Simulation summary

At the r²SCAN level, ScPdSn2 [I4/mmm] shows a formation energy relative to the convex hull of 91 meV/atom, an E_coh per atom of 4.23 eV atom⁻¹, a D(E_F) of 0.51 per eV per atom, a bare electronic specific heat coefficient γ of 4.84 mJ/(mol K²), a calculated density of 7.76 g cm⁻³ and a ΔE_f with SOC of -0.565 eV atom⁻¹.

According to r²SCAN, Ca1 Cs4 F12 Mg3 [R3̄m, No. 166] has a C_V,m at 50 K of 122 J/(mol K), a C_V,m at 100 K of 250 J/(mol K), a C_V,m at 200 K of 388 J/(mol K), a C_V,m at 298 K of 440 J/(mol K), a C_V,m at 600 K of 482 J/(mol K) and a C_V,m at 1000 K of 492 J/(mol K).

According to PBEsol+DMFT, Mo2 O4 Zn1 [Fd3̄m, No. 227] ([110] axis strained uniaxially by -0.75%) (remark: doubtful: the k-mesh, or the interpolation on it, may be too coarse) has a Sommerfeld coefficient of 6.398 mJ/(mol K²).

At the r²SCAN level, Pd3 Sr3 Zn1 [Cmcm, No. 63] shows a formation energy relative to the convex hull of 0.0 meV/atom, an E_coh per atom of 3.34 eV atom⁻¹, a D(E_F) of 0.42 per eV per atom, a bare electronic specific heat coefficient γ of 6.93 mJ/(mol K²) and a calculated density of 6.13 g cm⁻³.

At the PBEsol+DMFT level, Cu1 Ni1 [Pmma, No. 51] shows a Sommerfeld coefficient of 8.244 mJ/(mol K²).

At the PBEsol+DMFT level, Ti1 W1 [Cmmm, No. 65] shows a Sommerfeld coefficient of 8.038 mJ/(mol K²).

According to r²SCAN, Ge3 Ni12 Rh1 [P4/mmm, No. 123] has a formation energy relative to the convex hull of 48 meV/atom, an E_coh per atom of 4.71 eV atom⁻¹, a D(E_F) of 0.77 per eV per atom, a bare electronic specific heat coefficient γ of 29.1 mJ/(mol K²) and a calculated density of 9.52 g cm⁻³.

According to r²SCAN, CuGaGe [F-43m] has a formation energy relative to the convex hull of 104 meV/atom, an E_coh per atom of 3.51 eV atom⁻¹, a D(E_F) of 0.29 per eV per atom, a bare electronic specific heat coefficient γ of 2.07 mJ/(mol K²) and a calculated density of 7.00 g cm⁻³.